Er₄PSb₃ (Cmmm) | PBEsol | cell volume V 430.6 Å³ | number of formula units Z 2
hexagonal diamond Sn (P63/mmc) | r2SCAN | cell volume V 141.4 Å³ | number of atoms in the cell 4
ScRh₂Cu₅Zn₂ (P4/mmm) | r2SCAN | cell volume V (Z = 1) 131.2 Å³ | volume per atom 13.12 Å³
D023 ZrAl₃ (I4/mmm) | EAM (force field) | cell volume V (16 atoms) 295.6 Å³
Y₂PbC (P6₃/mmc) | HSE06 | cell volume V 182.8 Å³ | number of formula units Z 2 | volume per atom 22.85 Å³
Mo | EAM (force field) | cell volume V 31.26 Å³ | number of atoms in the cell 2
SnPb₅S₃Te₂Se (Cm) | PET-OMat-S (machine-learned potential) | cell volume V (Z = 2) 723.9 Å³
YbMg₄S₅ (I4/m) | r2SCAN | cell volume V 373.2 Å³ | number of atoms in the cell 20 | volume per atom 18.66 Å³